Simulation summary

compound	symmetry	case	functional	computed band gap [eV]	experiment
C<sub>46</sub>H<sub>44</sub>N<sub>6</sub>S<sub>2</sub>	P-1	-	HSE06+D3(BJ)	1.25	-
NaLi<sub>2</sub>PuBr<sub>6</sub>	R3	-	HSE06	3.45	-
Rb2BeSiO4	Fddd	-	HSE06	6.11	-
alpha-cristobalite SiO<sub>2</sub>	P4<sub>1</sub>2<sub>1</sub>2	-	HSE06	7.51	SiO2 (amorphous, fused silica): band gap 9.0 eV (298 K)
CaAuPtGe2	I-4m2	-	BLYP	0.00	-
CuIn<sub>3</sub>P<sub>2</sub>Se<sub>2</sub>	P-4m2	-	HSE06	0.87	-
Gd2BiO2	I4/mmm	-	PBEsol	0.00	-
Mg<sub>2</sub>CdZnO<sub>4</sub>	P4mm	(001) biaxial strain, ε = -3%	HSE06	1.67	-
Ge<sub>3</sub>Si	P-4m2	-	GW (G₀W₀@r2SCAN)	1.03	-
Yb(IO<sub>3</sub>)<sub>3</sub>·2H<sub>2</sub>O	P-1	-	r2SCAN+rVV10	0.97	-
CsTlCo<sub>2</sub>Cl<sub>8</sub>	P-1	-	HSE06	2.03	-
Eu<sub>3</sub>O<sub>4</sub>Br	Cmcm	-	HSE06	3.00	-